Calculated properties

Within r²SCAN, NiSn with Cu on 2 of 10 Ni sites and Al on 2 of 10 Sn sites (remark: it fails the test of stability) is found to have a volume change on formation from the elements of -7.25 %, an energy of formation ΔEf of -0.2212 eV/atom and a formation energy relative to competing phases of 0.0882 eV/atom. SmPS4 (space group I4_1/acd) was studied in r²SCAN, where its constant-volume heat capacity at 50 K equals 35.4 J/(mol K), its constant-volume heat capacity at 100 K equals 74.4 J/(mol K), its constant-volume heat capacity at 200 K equals 112.2 J/(mol K), its constant-volume heat capacity at 298 K equals 128.4 J/(mol K), its constant-volume heat capacity at 600 K equals 143.4 J/(mol K) and its constant-volume heat capacity at 1000 K equals 147.6 J/(mol K). Fe4RhAl5 (space group Pmmm) was studied in r²SCAN, where its energy above the ground-state hull equals 46 meV per atom, its cohesive energy equals 4.59 eV per atom, its DOS(EF) equals 0.30 per eV per atom, its bare Sommerfeld coefficient equals 7.0 mJ/(mol K²) and its density equals 6.06 g/cm³. CoPt2 (space group Immm) was studied in PBEsol+DMFT, where its electronic specific-heat coefficient γ equals 45.18 mJ/(mol K²). Co3Al2 (space group R-3m) was studied in PBEsol+DMFT, where its electronic specific-heat coefficient γ equals 47.050 mJ/(mol K²). K3InP2 (space group Ibam) was studied in r2SCAN+rVV10, where its constant-volume heat capacity at 50 K equals 58.8 J/(mol K), its constant-volume heat capacity at 100 K equals 105.6 J/(mol K), its constant-volume heat capacity at 200 K equals 135.0 J/(mol K), its constant-volume heat capacity at 298 K equals 142.8 J/(mol K), its constant-volume heat capacity at 600 K equals 147.6 J/(mol K) and its constant-volume heat capacity at 1000 K equals 148.8 J/(mol K). Within PBEsol+DMFT, CoSnH6 (space group R-3) is found to have an electronic specific-heat coefficient γ of 2.944 mJ/(mol K²). TbH2Br (space group R-3m) was studied in r2SCAN+rVV10, where its constant-volume heat capacity at 50 K equals 20.4 J/(mol K), its constant-volume heat capacity at 100 K equals 38.4 J/(mol K), its constant-volume heat capacity at 200 K equals 50.0 J/(mol K), its constant-volume heat capacity at 298 K equals 59.2 J/(mol K), its constant-volume heat capacity at 600 K equals 80.8 J/(mol K) and its constant-volume heat capacity at 1000 K equals 91.2 J/(mol K). Within r²SCAN, Sr2MgRuO6 (space group C2/m) is found to have an energy above the ground-state hull of 0.0 meV per atom, a cohesive energy of 5.24 eV per atom, a DOS(EF) of 0.37 per eV per atom, a bare Sommerfeld coefficient of 8.7 mJ/(mol K²) and a density of 5.44 g/cm³. Ti3Rh2 (space group P4/mmm) was studied in r²SCAN, where its energy above the ground-state hull equals 70 meV per atom, its cohesive energy equals 5.64 eV per atom, its DOS(EF) equals 0.92 per eV per atom, its bare Sommerfeld coefficient equals 10.80 mJ/(mol K²) and its density equals 7.67 g/cm³. Sb2Si3O9 (space group P6_3/m) was studied in r2SCAN+rVV10, where its constant-volume heat capacity at 50 K equals 42 J/(mol K), its constant-volume heat capacity at 100 K equals 99 J/(mol K), its constant-volume heat capacity at 200 K equals 181 J/(mol K), its constant-volume heat capacity at 298 K equals 232 J/(mol K), its constant-volume heat capacity at 600 K equals 304 J/(mol K) and its constant-volume heat capacity at 1000 K equals 330 J/(mol K). Within r²SCAN, Ca2BiGaO6 (space group P2_1/c) is found to have a 50 K vibrational entropy of 11 J/(mol K), a 100 K vibrational entropy of 48 J/(mol K), a 200 K vibrational entropy of 134 J/(mol K), a 298 K vibrational entropy of 207 J/(mol K), a 600 K vibrational entropy of 362 J/(mol K) and a 1000 K vibrational entropy of 485 J/(mol K).